Simulation summary

amorphous Si70Al30 oxynitride with 15% N
functional: r²SCAN+rVV10
remark: a learned potential made the glass
dielectric constant (electronic part): 2.60
static dielectric constant: 5.72

Ru3TiC in Pm-3m, cubic, in the unit cell of ZrRu3C
functional: optB86b-vdW
remark: without LO-TO splitting
maximum zone-center phonon frequency (no LO-TO splitting): 521 cm^-1

TcLiF6 in Fm-3m, cubic
functional: AM05
ν (Hill average): 0.283
v_L (polycrystal): 4.010 km/s
transverse elastic wave velocity in the polycrystal: 2.207 km/s
Debye characteristic temperature from elastic data: 296.0 K

Zr2B2C in R-3m
functional: r2SCAN
ΔE_f: -1.00 eV/atom

amorphous Ge20As26Se54
functional: r²SCAN+rVV10
remark: a learned potential made the glass
density: 4.29 g/cc

CrMnCoSi in F-43m
functional: r2SCAN
d(log moment)/d(log volume): 2.77
inverse volume compressibility: 164 GPa

CsCl-type PdMg in Pm-3m, cubic
functional: r2SCAN
magnesium phonon band centre: 253 cm^-1
palladium phonon band centre: 109 cm^-1

NpLi2Se3 in Cmmm, orthorhombic
functional: r2SCAN
largest sphere-integrated spin magnetisation: 3.04 μB

ordered W0.25Mo0.75 in R-3m, rhombohedral
functional: r2SCAN
volume-normalised absorption cross-section of a small spherical particle in water over 400–700 nm: 9.1 μm²/μm³
volume-normalised absorption cross-section of a small spherical particle in water over 700–1350 nm: 4.9 μm²/μm³

Al2Zn3Te6 in R3, rhombohedral
functional: r²SCAN+rVV10
mass-specific isochoric heat capacity at 298 K: 0.256 J/(g K)

VNbO5 in P21/m, monoclinic, spin-restricted
functional: r²SCAN+rVV10
density: 4.10 g/cc
E_coh per atom: 6.39 eV/atom

(NH4)2MoCl6 in C2/m
functional: r²SCAN+U+rVV10
net spin moment: 0.00 μ_B/atom

LiNbO3-type MgTiO3 in R3c, Nb on Ti's site
functional: r²SCAN with HSE06 band edges
no. of unpaired electrons for defect charge +1: 0.00
no. of unpaired electrons for defect charge 0: 1

SeO2 in Fm-3m, cubic
functional: optB88-vdW
Voigt–Reuss–Hill shear modulus: 52.28 GPa
Hill-averaged Young's modulus: 141.4 GPa
total energy with respect to the P1 structure: 332.7 meV/atom
ν (Hill average): 0.352
v_L (polycrystal): 6.592 km/s

Sc3Ba4O10 in I4/mmm, tetragonal
functional: r2SCAN
mean Bader atomic volume of barium: 23.3 Å³
mean Bader atomic volume of scandium: 8.1 Å³
mean Bader atomic volume of oxygen: 14.5 Å³

Fe8WHf3 in R3m, rhombohedral
functional: r2SCAN
net spin moment: 1.36 μ_B/atom